Simulation summary

We ran r²SCAN on BaZn2H6 (C2/m) and found that its electron mass in a direction 2° away from the perpendicular to the b–c plane is 0.32 mₑ, its effective mass of electrons at an angle of 2° to the crystallographic c axis is 0.42 mₑ and its conduction-band effective mass along b is 0.57 mₑ. We ran r²SCAN+rVV10 on amorphous Zr-Ta-Ti-Al-O (cation ratio Zr:Ta:Ti:Al = 50:19:17:14) (remark: a learned potential made the glass) and found that its density ρ is 5.57 g/cm^3. When CdIn2GeO6 (R3) is calculated with r²SCAN, the lowest zone-center optical phonon frequency (negative if imaginary) is 101.2 cm^-1, the mean electronic dielectric constant ε_∞ is 4.413 and the orientationally averaged refractive index in the long-wavelength limit is 2.101. When N on O's site next to a vacancy of O in InGaZnO4 (P2/m) (an ordered alloy) is calculated with r²SCAN (remark: N_O–v_O(+6) may not be converged; the host may rearrange around N_O–v_O(+4); N_O–v_O(+4) may not be converged), the ε(4+/6+) − E_v is -0.54 eV. When Ga on the Se site (Ga_Se) in BaGa2Se4 (Cccm) (Wyck. 8k, x/a = 0.25, y/b = 0.25, z/c = 0.16) is calculated with HSE (remark: further charges may be stable), the ε(1+/3+) − E_v is 0.67 eV, the E_c − ε(1+/3+) is 2.14 eV, the ε(0/1+) − E_v is 2.03 eV, the E_c − ε(0/1+) is 0.78 eV, the ε(1−/0) − E_v is 2.13 eV and the E_c − ε(1−/0) is 0.68 eV. When La2Pd2SnP (P-6m2) is calculated with r²SCAN, the mean atoms-in-molecules (AIM) charge on La is 1.64 e, the mean atoms-in-molecules (AIM) charge on Pd is -0.83 e, the mean atoms-in-molecules (AIM) charge on Sn is -0.50 e and the mean atoms-in-molecules (AIM) charge on P is -1.13 e. When Pt3In (I4/mmm) is calculated with r²SCAN, the mean ε2 over 800–2500 nm (interband only, no Drude term) is 51. We ran r²SCAN on La3Mg2Zn9 (Immm) (remark: metallic, and in good metals electrons carry most of the heat) and found that its K/μ is 2.02, its longitudinal sound velocity is 4.13 km s⁻¹, its transverse elastic wave velocity v_t is 2.26 km s⁻¹, its mean sound velocity v_m is 2.52 km s⁻¹, its θ_Debye is 275 K and its minimum lattice thermal conductivity is 0.65 W/m-K. We ran r²SCAN on ZrNiRhIr (Pmmm) and found that its Zr 4d partial density of states at the Fermi level per eV per Zr atom is 0.28, its Ni 3d partial density of states at the Fermi level per eV per Ni atom is 0.82, its Rh 4d partial density of states at the Fermi level per eV per Rh atom is 0.85 and its Ir 5d partial density of states at the Fermi level per eV per Ir atom is 0.90. When a (100) slab of PrRu4As12 (Im-3) is calculated with r²SCAN, the surface energy γ is 1.1 J m-2. When defect chalcopyrite mercury gallium selenide is calculated with AM05, the calculated energy band gap is 1.0 eV. In experiments on it, the band gap is 1.95 eV (300 K, unpolarized, optical absorption). We ran r²SCAN+rVV10 with the gap of HSE06, with independent particles on ordered InSe0.75S0.25 (P63mc) and found that its largest principal refractive index at 1550 nm is 2.88. We ran r²SCAN+rVV10 on C28H32CdN2O4P2S4 (P-1) and found that its minimum hydrogen–carbon bond distance d_min is 1.08 Å, its minimum nitrogen–carbon bond distance d_min is 1.33 Å, its minimum carbon–oxygen bond distance d_min is 1.35 Å, its closest C–C contact distance is 1.38 Å, its minimum phosphorus–oxygen bond distance d_min is 1.61 Å and its minimum phosphorus–sulfur bond distance d_min is 2.00 Å. We ran r²SCAN on yttrium molybdate (Y2Mo3O12) (P-421m) and found that its wavenumber ν̃ of the most intense IR line is 859 cm^-1, its intensity of the strongest IR band is 3692 km/mol, its total IR intensity is 14389 km/mol and its maximum polar LO phonon wavenumber is 1006 cm^-1. When amorphous IGZO (Ga:Zn:In = 50:27:23) is calculated with r²SCAN+rVV10 (remark: a learned potential made the glass; this method failed its lab check; its conductivities tend to be low), the vibrational thermal conductivity at 600 K in the Allen–Feldman model is 0.905 W/m-K. When La3Ag4Al2 (C2/m) is calculated with r²SCAN, the 44 component of the elastic stiffness tensor in Voigt notation is 21.7 GPa, the 55 component of the elastic stiffness tensor in Voigt notation is 18.2 GPa, the 66 component of the elastic stiffness tensor in Voigt notation is 18.2 GPa, the 15 component of the elastic stiffness tensor in Voigt notation is -8.8 GPa, the 25 component of the elastic stiffness tensor in Voigt notation is -9.2 GPa and the 35 component of the elastic stiffness tensor in Voigt notation is -10.9 GPa. We ran r²SCAN+rVV10 on LiBeBr3 (P21/m) and found that its m_h* along b is 0.53 mₑ, its m_h* (2° from a*) is 23 mₑ and its m_h* (2° from c) is 35 mₑ. When TiGaSi (Cmcm) (uniaxially strained by +1.6% along [010]) is calculated with r²SCAN+SOC, the atomic volume is 15 Å^3/atom. When RuRh3Zn2 (P4/mmm) is calculated with r²SCAN, the small-sphere absorption in water over the 400–700 nm range is 10 μm²/μm³ and the small-sphere absorption in water over the 700–1350 nm range is 2.6 μm²/μm³. We ran r²SCAN+rVV10 shifted to the HSE06 gap on zinc hydrazinecarboxylate (ZnC2O4N4H6) (Pc) and found that its direct absorption onset at α = 1 μm⁻¹ is 7.20 eV, its calculated absorption onset relative to the band gap is 0.28 eV, its direct absorption onset at α = 10 μm⁻¹ is 7.72 eV, its linear absorption coefficient (direct transitions, 589 nm) is 0.00 per μm and its ideal PCE at 0.5 μm absorber thickness (direct transitions only) is 0.0 %. When the S vacancy (V_S) in β-gallium(II) sulfide (P63/mmc) is calculated with HSE (remark: further charges may be stable), the ε(1−/0) − E_v is 1.81 eV, the E_c − ε(1−/0) is 0.52 eV, the ε(2−/1−) − E_v is 2.27 eV and the E_c − ε(2−/1−) is 0.06 eV. When Ca2Pt7AlSi3 (I-4m2) is calculated with r²SCAN, the spectral extent of optical hyperbolicity is 0.00 eV and the mean ε2 over 800–2500 nm (interband only, no Drude term) is 32. When Cu2CdGeS2Se2 (Fmm2) ((001) plane strained biaxially by -2.4%) is calculated with GGA-PBEsol, the lowest zone-center optical phonon frequency (negative if imaginary) is 48.64 cm^-1. We ran r²SCAN on HfFe6Si6 (Immm) (elements: metals) and found that its minimum swap energy ΔE_swap over pairs of unlike atoms is 1.71 eV. When AuNb2Te4 (P3m1) is calculated with r²SCAN+rVV10, the g(E_F) is 0.51 per eV per atom. We ran r²SCAN on Y4Ir3Ag (R-3m) and found that its imaginary dielectric function ε_2 (interband only) at 0.5 eV is 43, its imaginary dielectric function ε_2 (interband only) at 0.75 eV is 62, its imaginary dielectric function ε_2 (interband only) at 1 eV is 47, its imaginary dielectric function ε_2 (interband only) at 1.25 eV is 31, its imaginary dielectric function ε_2 (interband only) at 1.5 eV is 18 and its imaginary dielectric function ε_2 (interband only) at 2 eV is 12. When interstitial He (He_i) in Zr2NiAl8 (P4/mmm) is calculated with r²SCAN, the binding energy of an extra helium atom to the host lattice is -1.71 eV, the ΔV on adding one He atom is 5.2 Å3 and the change in total cell magnetisation on addition of one helium atom is 0.00 μ_B. We ran r²SCAN on sodium yttrium sulfate (NaY(SO4)2) (P21/m) and found that its F_vib(50 K) is 90 meV atom⁻¹, its F_vib(100 K) is 88 meV atom⁻¹, its F_vib(200 K) is 79 meV atom⁻¹, its F_vib(298 K) is 63 meV atom⁻¹, its F_vib(600 K) is -18 meV atom⁻¹ and its F_vib(1000 K) is -177 meV atom⁻¹. When Pt2Al3 (P-3m1) is calculated with r²SCAN, the platinum phonon band centre is 115 cm^-1 and the aluminum phonon band centre is 277 cm^-1. When BaAg8 (Cmmm) is calculated with r²SCAN, the magnetic moment per atom is 0.0 Bohr magnetons per atom. When TaTiMn4B2 (C2/m) (2/2 superlattice) is calculated with GGA-PBEsol, the calculated energy band gap is 0.0 eV. We ran r²SCAN on Sr3BiMnO6 (P21/c) and found that its Neel temperature is 168 K, its mean-field transition temperature T_MF is 367 K, its paramagnetic Curie–Weiss temperature is -376 K, its magnon bandwidth W is 52 meV, its highest magnon speed is 22 km s⁻¹ and its smallest spin wave velocity is 0.60 km s⁻¹.